Na2AlI3 (space group Immm); DFT (PBEsol) (remark: doubtful: it relaxed to a cell whose proportions differ from the given one's by over 8%); static k value 19.7
AlGaN₂(010) [wurtzite (10-10)]/CaSnF₆(112̄0) stack; r2SCAN+rVV10; interface separation energy 1.67 J/m^2; minimum interfacial distance 1.84 angstrom; interface dipole 0.14 eV
tetragonal SrSnO₃; r2SCAN meta-GGA; theoretical band-gap energy 2.55 eV; vs observed: SrSnO3 (orthorhombic perovskite, Pnma): band gap = 4.27 eV (indirect)
NbV2C (space group Cmcm); r2SCAN meta-GGA; atomic volume 11.8 Å3/atom
BaRh₂Ge₂ (space group I4/mmm, no. 139); r2SCAN meta-GGA; pressure derivative of the highest mode frequency 3.0 cm-1/GPa; Grüneisen parameter of the highest-frequency mode 0.73; minimum mode Grüneisen parameter for frequencies at or above 50 cm-1 0.4; bulk modulus (K) 63 GPa
NbCoRhZn (space group F4̄3m, no. 216); r2SCAN+SOC; m_orb(Co) for M ∥ a 0.048 μB; orbital moment μ_L of Co for spins parallel to the c axis 0.048 μB
CaLaAu (space group P6̄2m, no. 189); r2SCAN meta-GGA; EFG V_zz (Ca) 0.58 ×10²¹ V/m²; EFG asymmetry parameter η at the Ca site 0.11; absolute value of the nuclear quadrupole coupling constant of calcium 0.570 MHz; highest NQR transition frequency for Ca 0.122 MHz; EFG V_zz (La) 4.79 ×10²¹ V/m²; EFG asymmetry parameter η at the La site 0.23
orthorhombic CaGe₂O₅, vacancy on the calcium sublattice (V_Ca), in the growth that favours it most; r2SCAN with HSE06 band edges; formation energy for E_F in the middle of the band gap 3.36 eV
MoPb on amorphous HfSiO4; r2SCAN meta-GGA (remark: a learned potential made the glass; this method failed a lab check: effective work function on HfO₂); EWF 4.235 eV
HgCdTe2 (space group Pbam); r2SCAN meta-GGA; theoretical min. direct gap 0.75 eV; bandgap calculated with spin–orbit coupling (SOC) 0.54 eV
BaSrCa₄ (space group F4̄3m, no. 216); r2SCAN meta-GGA; elastic stiffness C11 26.5 GPa; elastic stiffness C12 9.0 GPa; elastic stiffness C44 11.0 GPa
monoclinic HfO₂, substitutional tantalum on the hafnium site (Ta_Hf); HSE06 hybrid DFT (remark: shallow levels aren't counted); highest stable charge state 1 e; most negative stable charge state -1 e
CaTi(BO₃)₂ (space group R3̄, no. 148); r2SCAN meta-GGA; Fröhlich polaron coupling constant for holes 3.69; E_b (hole polaron) 322 meV; averaged LO-phonon energy E_LO 85 meV
ordered W₀.₅Mo₂.₅Al (space group P4̄m2, no. 115); r2SCAN meta-GGA; shear modulus μ 134 GPa; E-modulus 338 GPa; Poisson's ratio 0.27; theoretical density 9.82 g/cm³; bulk modulus 241 GPa; universal elastic anisotropy (A_U) 0.18
MgAl₄S₇ (space group Pmn2₁, no. 31); HSE06 hybrid DFT; theoretical min. direct gap 4.08 eV; bandgap calculated with spin–orbit coupling (SOC) 4.06 eV
WAl₂OF₅ (space group I4mm, no. 107), on the lattice of WTl2OF5; DFT-LDA (remark: doubtful: the average over energy may be far from the value at the Fermi level itself, and can even change the other way); density of states within about 0.2 eV of the Fermi energy 0.609 states/eV per atom
CsSmO₂ (space group P6₃/mmc, no. 194); r2SCAN meta-GGA; elastic stiffness C11 178 GPa; elastic stiffness C12 56.5 GPa; elastic stiffness C13 33.2 GPa; elastic stiffness C33 136 GPa; elastic stiffness C44 20.7 GPa
Y₃O₂(SeO₃)₂Cl (space group Pnma, no. 62); r2SCAN meta-GGA; conduction-band effective mass along b 1.4 m0; electron effective mass along c 5.5 m0; conduction-band effective mass along a 8.1 m0
LaTiSn (space group P4/nmm, no. 129); r2SCAN meta-GGA; EFG V_zz (La) -1.60 ×10²¹ V/m²; EFG asymmetry parameter η at the La site 0.00; absolute value of the nuclear quadrupole coupling constant of lanthanum 7.97 MHz; highest NQR transition frequency for La 1.71 MHz; EFG V_zz (Ti) 0.99 ×10²¹ V/m²; EFG asymmetry parameter η at the Ti site 0.29
ScInSe2 (space group R-3m), holes; r2SCAN+SOC (remark: The undoped crystal's own electrons and holes change the coefficient by 10 μV/K or more up to 10¹⁹ per cm³ at 600 K and up to 10¹⁹ at 900 K, and the second set's often at heavier doping and lower temperature too. Those values hang on the gap, and on giving electrons and holes the same relaxation time. r2SCAN usually makes a gap too narrow. HSE06 gives these bands a gap of 0.44 eV); thermoelectric power at 900 K and a carrier density of 1e+18 cm⁻³ 88 uV/K; thermoelectric power at 900 K and a carrier density of 1e+19 cm⁻³ 111 uV/K; thermoelectric power at 900 K and a carrier density of 1e+20 cm⁻³ 103 uV/K
COTe (space group R3m, no. 160), at 2 GPa; HSE06+D3; electron band mass 0.82 m0
BaCaGa (space group P4/nmm); PET-OMAD-S (machine-learned potential); softest optical mode frequency at q = 0 (negative if unstable) 40.82 cm^-1
AgCd₂GaSe₄ (space group I4̄, no. 82); r2SCAN meta-GGA; atomic volume 26.8 Å3/atom
Zr₃Au₂Ga₄ (space group C2/m, no. 12); r2SCAN meta-GGA; CIELAB lightness 76; a* value 2; b* (CIELAB color) 0.00; C* value in CIELAB color space 2